DFT results

| crystal | symmetry | case | theory | resistivity ρ at 300 K [uOhm cm] | measured |
|---|---|---|---|---|---|
| W$_{5}$Mo$_{7}$ | P2/m, no. 10 | - | r²SCAN | 5.8 | - |
| Hf2TaW2N5 | P3m1 | - | r²SCAN | 50.6 | - |
| Ba2ZnGa4Al3 | P-4m2 | - | r²SCAN | 30.0 | - |
| HfTiSb | P4/nmm | - | r²SCAN | 24.6 | - |
| B1 lanthanum monosulfide | - | - | r²SCAN | 17.0 | resistivity = 25 μΩ cm (cubic) |
| Pt$_{3}$Te$_{2}$ | R32, no. 155 | - | r²SCAN | 21.0 | - |
| NbMo$_{3}$ | Immm, no. 71 | - | r²SCAN | 4.7 | - |
| Ti$_{4}$ZnSiC$_{2}$ | P$\bar{6}$m2, no. 187 | - | PBEsol | 25.1 | - |
| NbPt$_{2}$Ni | I$\bar{4}$m2, no. 119 | - | r²SCAN | 17.9 | - |
| Ti3AuC | Pm-3m | - | r²SCAN | 28.0 | - |
| LaSn | Cmcm | - | PBEsol with spin–orbit coupling | 52.0 | - |
| Cu3Au-type Mg$_{3}$In | - | - | r²SCAN | 6.3 | - |
| NdMgPt | P$\bar{6}$2m, no. 189 | - | r²SCAN | 61.0 | - |
| CrB-type titanium monoboride | - | - | PBEsol | 14.5 | TiB (Pnma): resistivity = 40 μΩ cm (293 K) |
| Hf$_{2}$HgN | P6$_{3}$/mmc, no. 194 | - | r²SCAN | 19.5 | - |
| MgAu$_{2}$Ga | P6$_{3}$/mmc, no. 194 | - | PBEsol with spin–orbit coupling | 9.2 | - |
| Mg$_{2}$ZnSi | Amm2, no. 38 | - | r²SCAN | 9.9 | - |
| Ti$_{4}$PtZn | P4/mmm, no. 123 | - | r²SCAN | 34.6 | - |
| TiW$_{2}$NbC$_{2}$ | Pm, no. 6 | same cell size and shape as TiTa$_{2}$NbC$_{2}$ | r²SCAN | 25.5 | - |
| CoCuAl$_{2}$ | Fm$\bar{3}$m, no. 225 | - | r²SCAN | 9.9 | - |
| LaOsSi3 | I4mm | - | r²SCAN | 32.0 | - |
| Ti$_{7}$TaN$_{8}$ | Fm$\bar{3}$m, no. 225 | - | PBEsol with spin–orbit coupling | 18.0 | - |
| Zr$_{4}$Cd | I4/mmm, no. 139 | - | r²SCAN | 57.9 | - |
| PrNiP | P6$_{3}$/mmc, no. 194 | - | r²SCAN | 52.9 | - |